First-principles data

H2AsPZrO6 (P3) by DFT (LDA) => B0 29 GPa
BaSn₀.₇Zr₀.₃(PO₄)₂ (C2/m), random substitutional alloy by DFT (r2SCAN) => formation energy -2.74 eV per atom
CaAg2SnS4 (I-42m) by r2SCAN+rVV10 (remark: without LO-TO splitting) => top zone-centre optical mode 352 cm⁻¹
Cs₃Ce₂AcS₆ (C2/m) by r2SCAN+rVV10 => max. atomic-sphere spin moment ms 1.00 μ_B
Cs₃Nd₂HoO₆ (C2/m) by DFT (r2SCAN) (remark: 4f levels left out) => calculated direct band gap 3.10 eV
HfZr3N (Pm-3m) by hybrid DFT (HSE06) (remark: doubtful: it includes the strain energy of another functional's geometry) => formation energy -0.74 eV per atom
YScMgAg (P4mm) by DFT (r2SCAN) => number of 4d electrons per yttrium atom in filled states 2.3, normalized first moment of the occupied Y 4d projected density of states about EF -1.46 eV, number of 3d electrons per scandium atom in filled states 1.9, normalized first moment of the occupied Sc 3d projected density of states about EF -1.27 eV, number of 4d electrons per silver atom in filled states 9.7, normalized first moment of the occupied Ag 4d projected density of states about EF -5.28 eV
ordered TiTa₀.₇₅Nb₀.₂₅C₂ (P-1), Si substituting for C (site 4 of 4), 1 in 16 by SOGGA11 (remark: doubtful: it includes the strain energy of another functional's geometry) => ΔE_sub 3.76 eV
Ti₃O₃N₂ (Cm) by DFT (r2SCAN) (remark: signs depend on the cell's orientation) => second-harmonic generation coefficient d12 -20.7 pm/V, second-harmonic generation coefficient d13 13.6 pm/V, second-harmonic generation coefficient d11 -10.3 pm/V, second-harmonic generation coefficient d32 -4.11 pm/V, second-harmonic generation coefficient d31 -0.99 pm/V, second-harmonic generation coefficient d33 0.21 pm/V
ordered Cd₀.₅Mg₀.₅S₀.₅Se₀.₅ (R3m) by DFT (r2SCAN) => lowest zone-center optical phonon frequency (negative if imaginary) 30.88 cm⁻¹
YNb₃O₆ (P6₃/mcm) by DFT (r2SCAN) => mass density 6.03 g/cc, formation energy with respect to competing phases -27 meV atom⁻¹, cohesion energy 7.04 eV per atom
ThNi₂Ge₂ (I4/mmm) by DFT (r2SCAN) => EFG Vzz (Th) -4.02 ×10²¹ V/m², EFG asymmetry parameter η at the Th site 0.00, abs(CQ) for Th 302 MHz, highest Th NQR frequency 90.7 MHz, EFG Vzz (Ni) 0.60 ×10²¹ V/m², EFG asymmetry parameter η at the Ni site 0.00
PrCrTeO₆ (P-31c) by r2SCAN+U => volume 13.2 A^3/atom
Na2ZrGeTe4 (P2/m) by r2SCAN+rVV10 => formation energy relative to the convex hull 21 meV atom⁻¹, cohesion energy 3.64 eV per atom, mass density 5.21 g/cc, ΔHf (incl. SOC) -0.843 eV per atom
ZrRuGa (P-62m) by DFT (r2SCAN) => electronic density of states at the Fermi level N(EF) 0.72 per eV per atom
Zn₃Te₂Se (Cc), Te-on-Zn antisite, site 4a at 0.03 0.42 0.02 by r2SCAN+rVV10 with HSE06 band edges => ε(−2/−1) − Ev 1.66 eV, Ec − ε(−2/−1) 0.57 eV